Computed values

DFT (r2SCAN) predicts that AgCu2TeO6 (space group C2/c, No. 15) has a total magnetic moment per formula unit of 0.00 μB. DFT-PBE predicts that B2 HfCo (remark: not the ground state) has a total magnetic moment of 0.93 μB/formula unit. r2SCAN+rVV10 predicts that PbZn4SnO4 (space group P1, No. 1) has a magnetic moment of 0.00 μB/formula unit. DFT-PBEsol predicts that SrCaMn4P4 (space group Cmmm, No. 65) (remark: another spin order may be lower) has a magnetic moment per formula unit of 4.79 μB.